Calculated properties

## BaPb(BO3)2 [R-3]
HSE06 hybrid DFT results
cell volume (hexagonal axes): 409.2 Å³
number of atoms in the cell: 30

## Ba4BiAsO [I4mm, tetragonal]
r²SCAN+rVV10 results
cell volume: 491.3 Å³
number of atoms in the cell: 14

## Ba3HfZr2O9 [Cmmm]
MACE-MPA-0 (machine-learned potential) results
cell volume: 457.1 Å³
number of atoms in the cell: 30

## Co2B (dicobalt boride) [I4/mcm, tetragonal]
r²SCAN0 results
cell volume (12 atoms): 111.5 Å³
volume per atom: 9.290 Å³

## Y4O4TeSe [Cmmm, orthorhombic]
MACE-MPA-0 (machine-learned potential) results
cell volume (Z = 2): 372.1 Å³
volume per atom: 18.60 Å³

## Ti2AlC MAX phase
DFT (PBE) results
cell volume (Z = 2): 111.9 Å³

## Cs3PdSb [I-43m, cubic]
r²SCAN+rVV10 results
cell volume: 1671 Å³
number of formula units Z: 8

## Ba3InP3 [Pnma, orthorhombic]
r2SCAN meta-GGA results
cell volume: 891.5 Å³
number of formula units Z: 4

## Mn2Co8Al3In3 [Pm, monoclinic]
SevenNet-0 (machine-learned potential) results
cell volume: 207.6 Å³
number of formula units Z: 1

## RbHS2O7 [P2_1/c, monoclinic]
r2SCAN meta-GGA results
cell volume (44 atoms): 656.0 Å³

## HfIrAg [Cmcm, orthorhombic]
DFT (PBEsol) results
cell volume: 207.2 Å³
number of formula units Z: 4

## CdGa2SiSb4 [I-42m, tetragonal]
r²SCAN+rVV10 results
cell volume: 467.0 Å³
number of atoms in the cell: 16